DFT results

r2SCAN gives Sc2IrAl3 (P63/mmc) a Bader partial charge averaged over Sc sites of 1.49 e, a Bader partial charge averaged over Ir sites of -4.60 e and a Bader partial charge averaged over Al sites of 0.54 e.

r2SCAN+U+rVV10 predicts that Cl₆Fe₂Fr (C2, no. 5) has a Bader partial charge averaged over Fr sites of 0.91 e, a Bader partial charge averaged over Fe sites of 1.45 e and a Bader partial charge averaged over Cl sites of -0.64 e.

r2SCAN predicts that AlBaSn (Pnma, no. 62) has a Bader partial charge averaged over Ba sites of 1.20 e, a Bader partial charge averaged over Al sites of 0.45 e and a Bader partial charge averaged over Sn sites of -1.66 e.

r2SCAN gives C₂KPtRb (P3m1, no. 156) a Bader partial charge averaged over Rb sites of 0.79 e, a Bader partial charge averaged over K sites of 0.81 e, a Bader partial charge averaged over Pt sites of -0.38 e and a Bader partial charge averaged over C sites of -0.61 e.

r2SCAN gives IrPdB (P21/m) a Bader partial charge averaged over Ir sites of -0.29 e, a Bader partial charge averaged over Pd sites of -0.01 e and a Bader partial charge averaged over B sites of 0.31 e.

r2SCAN predicts that Ti8NbMo2 (C2/m) has a Bader partial charge averaged over Ti sites of 0.65 e, a Bader partial charge averaged over Nb sites of -1.39 e and a Bader partial charge averaged over Mo sites of -1.92 e.

r2SCAN predicts that GdCuGe (P63/mmc) has a Bader partial charge averaged over Gd sites of 1.60 e, a Bader partial charge averaged over Cu sites of -0.44 e and a Bader partial charge averaged over Ge sites of -1.16 e.

r2SCAN gives Ag2Pt2O7 (Fd-3m) a Bader partial charge averaged over Ag sites of 1.10 e, a Bader partial charge averaged over Pt sites of 1.84 e and a Bader partial charge averaged over O sites of -0.84 e.